Calculated properties

Mg2Pt2Zn (No. 71)
functional: DFT (r2SCAN)
elastic shear modulus: 45.3 GPa
Young's modulus: 120 GPa
lateral contraction ratio ν: 0.33
density: 9.84 g/cm^3
hydrostatic bulk modulus: 108 GPa
universal anisotropy index A^U: 0.91

TaWB2 (No. 38)
functional: DFT (r2SCAN)
elastic shear modulus: 216 GPa
Young's modulus: 532 GPa

CoAs2O6 (No. 162)
functional: r2SCAN+U
elastic shear modulus: 86 GPa
Young's modulus: 221 GPa

IrP2O7 (P-1)
functional: DFT (r2SCAN)
elastic shear modulus: 39.5 GPa
Young's modulus: 99.7 GPa
lateral contraction ratio ν: 0.26
density: 4.82 g/cm^3
hydrostatic bulk modulus: 56.4 GPa
universal anisotropy index A^U: 3.6

LiTaO3 (P-1)
functional: DFT (r2SCAN)
elastic shear modulus: 37.0 GPa
Young's modulus: 95.9 GPa
lateral contraction ratio ν: 0.30
density: 6.39 g/cm^3
hydrostatic bulk modulus: 67.5 GPa
universal anisotropy index A^U: 3.6
observed: LiTaO3 (3m, R3c): density 7.45 g/cm³ (single crystal); LiTaO3 (R3c): Young's modulus 200 GPa (approximate value); LiTaO3 (trigonal, R3c): shear modulus 92.02 GPa (298 K, Hill average of measured adiabatic single-crystal elastic constants), Poisson's ratio 0.207 (298 K, Hill average of measured adiabatic single-crystal elastic constants), bulk modulus 126.36 GPa (298 K, adiabatic, Hill average of single-crystal elastic constants)

ZnFeAlO4 (No. 74)
functional: r2SCAN+U
elastic shear modulus: 91.7 GPa
Young's modulus: 238 GPa
lateral contraction ratio ν: 0.30
density: 4.99 g/cm^3
hydrostatic bulk modulus: 196 GPa
universal anisotropy index A^U: 0.58

TiHg2Cd (No. 123)
functional: DFT (r2SCAN)
elastic shear modulus: 29.9 GPa
Young's modulus: 79.6 GPa
lateral contraction ratio ν: 0.33
density: 11.6 g/cm^3
hydrostatic bulk modulus: 78.2 GPa
universal anisotropy index A^U: 0.69

RbEu(SeO4)2 (No. 12)
functional: DFT (r2SCAN)
elastic shear modulus: 11.1 GPa
Young's modulus: 27.7 GPa
lateral contraction ratio ν: 0.24
density: 3.89 g/cm^3
hydrostatic bulk modulus: 13.6 GPa
universal anisotropy index A^U: 1.8

ordered Li2Mg0.5Hg0.5 (No. 164)
functional: DFT (r2SCAN)
elastic shear modulus: 13 GPa
Young's modulus: 34 GPa

ZnIn2TeS3 (No. 10)
functional: r2SCAN+rVV10
elastic shear modulus: 18 GPa
Young's modulus: 47 GPa

CsSr2Cr2F11 (I4/mmm)
functional: r2SCAN+U
elastic shear modulus: 16.3 GPa
Young's modulus: 44.0 GPa
lateral contraction ratio ν: 0.35
density: 4.08 g/cm^3
hydrostatic bulk modulus: 45.4 GPa
universal anisotropy index A^U: 0.84

Sc3Pd4Ag (No. 166)
functional: DFT (r2SCAN)
elastic shear modulus: 24.7 GPa
Young's modulus: 69.5 GPa
lateral contraction ratio ν: 0.41
density: 8.05 g/cm^3
hydrostatic bulk modulus: 124 GPa
universal anisotropy index A^U: 5.5

CuPdP2O7 (C2/c)
functional: DFT (r2SCAN)
elastic shear modulus: 34.5 GPa
Young's modulus: 87.7 GPa
lateral contraction ratio ν: 0.27
density: 4.26 g/cm^3
hydrostatic bulk modulus: 58.0 GPa
universal anisotropy index A^U: 4.7

Cs3P7 (P41)
functional: r2SCAN+rVV10
elastic shear modulus: 5.7 GPa
Young's modulus: 15.1 GPa
lateral contraction ratio ν: 0.32
density: 3.02 g/cm^3
hydrostatic bulk modulus: 13.9 GPa
universal anisotropy index A^U: 0.39

MgZrCu2 (No. 225)
functional: DFT (r2SCAN)
elastic shear modulus: 53.5 GPa
Young's modulus: 138 GPa
lateral contraction ratio ν: 0.29
density: 6.30 g/cm^3
hydrostatic bulk modulus: 110 GPa
universal anisotropy index A^U: 0.44

Ag8Cd15Al8WO32 (No. 82)
functional: DFT (r2SCAN)
elastic shear modulus: 17 GPa
Young's modulus: 49 GPa